{"compound": "RbKSiSeS2", "space_group": "C2/m", "method": "hybrid DFT (HSE06)", "calculated smallest valence-to-conduction band separation at the same k-point [eV]": 3.60, "calculated energy gap including spin-orbit interaction [eV]": 3.52}
{"compound": "Sr2Zn3InAl4", "space_group": "P-4m2", "method": "DFT (r2SCAN)", "reflectivity (450 nm) [%]": 58, "reflectivity (550 nm) [%]": 57, "reflectivity (633 nm) [%]": 57, "reflectivity (650 nm) [%]": 56}
{"compound": "Hf2MoCo", "space_group": "P4/mmm", "method": "DFT (r2SCAN)", "unscreened plasma energy of the conduction electrons [eV]": 4.61, "lowest principal unscreened plasma frequency [eV]": 4.07, "lowest plasmon energy [eV]": 13.93, "solar energy absorption of an opaque layer [%]": 40, "visible light transmission (VLT) through a 10 nm film [%]": 24, "hyperbolic bandwidth [eV]": 0.00}
{"compound": "Ni3Si", "space_group": "P6_3/mmc", "method": "DFT (r2SCAN)", "reflectivity (450 nm) [%]": 57, "reflectivity (550 nm) [%]": 57, "reflectivity (633 nm) [%]": 65, "reflectivity (650 nm) [%]": 66}
{"compound": "K3LaU2Te6", "space_group": "C2/m", "method": "r2SCAN+rVV10", "potassium 3p occupation number per atom": 6.0, "occupied K 3p band centre relative to the VBM [eV]": -14.71, "lanthanum 5d occupation number per atom": 1.8, "lanthanum 4f occupation number per atom": 0.2, "occupied La 4f band centre relative to the VBM [eV]": -2.04, "uranium 6d occupation number per atom": 2.0}
{"compound": "zinc-blende Si0.5Ge0.5", "space_group": "F-43m", "method": "DFT (r2SCAN)", "cell volume per atom [Å³ per atom]": 21.3}
{"compound": "Sc3SiN", "space_group": "Pm-3m", "method": "DFT (r2SCAN)", "unscreened plasma energy of the conduction electrons [eV]": 4.10, "lowest plasmon energy [eV]": 14.48, "plasmonic figure of merit −ε′/ε″ at 633 nm": 0.21, "solar energy absorption of an opaque layer [%]": 52, "visible light transmission (VLT) through a 10 nm film [%]": 50, "avg. Im ε_inter for λ from 800 to 2500 nm": 16}
{"compound": "In2TeSe2", "space_group": "I4_1md", "method": "r2SCAN + SOC", "undoped electrical conductivity over relaxation time at 900 K [×10¹⁸ per Ω m s]": 0.00017}
{"compound": "KTlIn2Br4", "space_group": "P2/m", "method": "r2SCAN+rVV10 shifted to the HSE06 gap", "refractive index n at 34° from [100] (λ = 589 nm)": 2.32, "real part of the refractive index for E ∥ b at 589 nm": 2.33, "n (λ = 589 nm, E at 53° to c)": 2.33}
{"compound": "In4AlGaN6", "space_group": "Pm", "method": "DFT (r2SCAN)", "lowest q = 0 optical phonon frequency ν_opt (minus sign if imaginary) [cm^-1]": 79.08}
{"compound": "C4H5CoN9", "space_group": "P21/c", "method": "r2SCAN+rVV10", "B0 [GPa]": 27}
{"compound": "Rb2AgMg2F7", "space_group": "I4/mmm", "method": "DFT (r2SCAN)", "effective mass of electrons [m₀]": 0.81}